Computed values

C10H9NO6 (P-1) was studied in r2SCAN+rVV10, where its unit cell volume (Z = 2) equals 475.8 Å³.

Within DFT-LDA, Ag2CdGeS2Te2 (Fmm2) is found to have a unit cell volume of 829.0 Å³ and a number of formula units Z of 4.

Mg24HgZn7O32 (P-42m) was studied in HSEsol, where its unit cell volume equals 600.3 Å³ and its number of formula units Z equals 1.

Within SevenNet-0 (machine-learned potential), Ce2Pd2Cd (P4/mbm) is found to have a unit cell volume of 234.5 Å³, a number of atoms in the cell of 10 and a volume per atom of 23.45 Å³.

ZnO was studied in DFT (PBEsol), where its unit cell volume equals 47.12 Å³ and its number of formula units Z equals 2.

KLi6BiO6 (R-3m) was studied in MACE-MPA-0 (machine-learned potential), where its unit cell volume (hexagonal axes) equals 474.9 Å³, its number of atoms in the cell equals 42 and its volume per atom equals 11.31 Å³.

Ba7AgGa5Se15 (P31c) was studied in r2SCAN+rVV10, where its unit cell volume equals 1626 Å³ and its number of atoms in the cell equals 56.

Within r2SCAN meta-GGA, V6Mo5Fe (Immm) is found to have a unit cell volume of 335.3 Å³ and a number of atoms in the cell of 24.

Within r2SCAN meta-GGA, Cu2MnSnSe4 (I-4) is found to have a unit cell volume (16 atoms) of 378.9 Å³.

Cs2HfF6 (Fm-3m) was studied in DFT (PBEsol), where its unit cell volume (36 atoms) equals 773.9 Å³.

Within DFT (PBEsol), NaMnPO5 (P-1) is found to have a unit cell volume (16 atoms) of 165.9 Å³.

CrSiTeO7 (P-1) was studied in r2SCAN+rVV10, where its unit cell volume equals 496.8 Å³ and its number of atoms in the cell equals 40.